{"compound": "B19 MoRh", "method": "r²SCAN", "unit cell volume [Å³]": 57.92, "number of atoms in the cell": 4, "volume per atom [Å³]": 14.48}
{"compound": "Se1 Ti2", "space_group": "P63/mmc, No. 194", "method": "WC", "unit cell volume [Å³]": 102.1, "number of atoms in the cell": 6}
{"compound": "Br6 Ga1 Pd1", "space_group": "P-1, No. 2", "method": "PET-MAD-S 1.6 (machine-learned potential)", "remark": "doubtful", "unit cell volume [Å³]": 207.0, "number of formula units Z": 1}
{"compound": "Al1 Li1 Se2", "space_group": "I-42d, No. 122", "method": "r²SCAN", "unit cell volume (16 atoms) [Å³]": 370.1}
{"compound": "In1 W1 Zr2", "space_group": "P4/mmm, No. 123", "method": "r²SCAN", "unit cell volume (4 atoms) [Å³]": 82.10}
{"compound": "Sn1 Sr4 Zn1", "space_group": "P-1, No. 2", "method": "r²SCAN", "unit cell volume [Å³]": 478.7, "number of formula units Z": 2}
{"compound": "Mo3 Se1 Te7 W1", "space_group": "P3m1, No. 156", "method": "r²SCAN+rVV10", "unit cell volume [Å³]": 300.0, "number of formula units Z": 1}
{"compound": "Cl3 Mg1 Tl1", "space_group": "Pm-3m, No. 221", "method": "GGA-PBEsol", "unit cell volume [Å³]": 119.7, "number of atoms in the cell": 5}
{"compound": "half-Heusler ErNiSb", "method": "MACE-MPA-0 (machine-learned potential)", "unit cell volume (Z = 4) [Å³]": 253.4}
{"compound": "K4LaNp3S8", "space_group": "R-3m", "method": "r²SCAN+rVV10", "unit cell volume (hexagonal axes) [Å³]": 1317, "number of formula units Z": 3}
{"compound": "Ni2 Se1 Te2", "space_group": "P-1, No. 2", "method": "GGA-PBEsol", "unit cell volume (Z = 2) [Å³]": 196.2, "volume per atom [Å³]": 19.62}
{"compound": "B1 Ni1 Sc1 Zn2", "space_group": "P4/mmm, No. 123", "method": "GGA-PBEsol", "unit cell volume [Å³]": 65.76, "number of formula units Z": 1}
{"compound": "Ga1 Ge2 In1 O7", "space_group": "Imma, No. 74", "method": "GGA-PBEsol", "unit cell volume (44 atoms) [Å³]": 444.4}
{"compound": "C1 Hf1 S1 Ta1", "space_group": "P-6m2, No. 187", "method": "r²SCAN+SOC", "unit cell volume [Å³]": 113.1, "number of atoms in the cell": 8}
{"compound": "Br2 Ra1", "space_group": "Fm-3m, No. 225", "method": "r²SCAN+rVV10", "unit cell volume (12 atoms) [Å³]": 482.5}
{"compound": "O3 Pb1 Zr1", "space_group": "P4mm, No. 99", "method": "SevenNet-0+D3(BJ) (machine-learned potential)", "unit cell volume (Z = 1) [Å³]": 74.47}
{"compound": "Cu1 Mg14 Mn1 O16", "space_group": "Pmmm, No. 47", "method": "r²SCAN+U", "unit cell volume [Å³]": 300.8, "number of atoms in the cell": 32}
{"compound": "Al2 B6 Ga1", "space_group": "R-3m, No. 166", "method": "SG4", "unit cell volume (hexagonal axes) [Å³]": 235.4, "number of formula units Z": 3, "volume per atom [Å³]": 8.719}
{"compound": "half-Heusler LiMgBi", "space_group": "F-43m, No. 216", "method": "HSE", "unit cell volume [Å³]": 307.6, "number of atoms in the cell": 12}
{"compound": "C13H14BClN4O4", "space_group": "P-1, No. 2", "method": "r²SCAN+rVV10", "unit cell volume [Å³]": 717.1, "number of formula units Z": 2}
{"compound": "Mg1 O6 V2", "space_group": "Amm2, No. 38", "method": "r²SCAN", "unit cell volume [Å³]": 266.7, "number of formula units Z": 2}
{"compound": "Pd1 Se3 Sr1 Zr1", "space_group": "Cmcm, No. 63", "method": "optB86b-vdW", "unit cell volume (24 atoms) [Å³]": 539.0}
{"compound": "F4 O1 Rh1 V1", "space_group": "P-1, No. 2", "method": "r²SCAN+U", "unit cell volume (Z = 1) [Å³]": 91.56}
{"compound": "ordered InP0.4As0.6", "space_group": "Imm2, No. 44", "method": "GGA-PBEsol", "unit cell volume [Å³]": 540.7, "number of atoms in the cell": 20}
{"compound": "Ba2 Bi1 O6 Ta1", "space_group": "R-3, No. 148", "method": "r²SCANh", "unit cell volume (hexagonal axes, Z = 3) [Å³]": 470.4}
{"compound": "Hf1 O6 Sr2 Ti1", "space_group": "P4/mbm, No. 127", "method": "GGA-PBEsol", "unit cell volume [Å³]": 251.8, "number of formula units Z": 2, "volume per atom [Å³]": 12.59}
{"compound": "Cu1 Ni2 Ru1", "space_group": "P-6m2, No. 187", "method": "GGA-PBE", "unit cell volume [Å³]": 48.23, "number of formula units Z": 1}
{"compound": "Co1 H4 K2 O10 S2", "space_group": "P-1, No. 2", "method": "r²SCAN", "unit cell volume [Å³]": 217.9, "number of formula units Z": 1, "volume per atom [Å³]": 11.47}
{"compound": "Al1 N4 Sc3", "space_group": "R-3m, No. 166", "method": "r²SCAN", "unit cell volume (hexagonal axes) [Å³]": 254.4, "number of formula units Z": 3}
{"compound": "Cs1 Ge12 La5 Ni12", "space_group": "P4/mmm, No. 123", "method": "r²SCAN", "unit cell volume (Z = 1) [Å³]": 551.4, "volume per atom [Å³]": 18.38}
{"compound": "SrMgHfPt2", "space_group": "I-4m2", "method": "GGA-PBEsol", "unit cell volume (10 atoms) [Å³]": 219.9, "volume per atom [Å³]": 21.99}
{"compound": "KBaMo6Te6", "space_group": "P-6", "method": "GGA-PBEsol", "unit cell volume [Å³]": 355.0, "number of atoms in the cell": 14}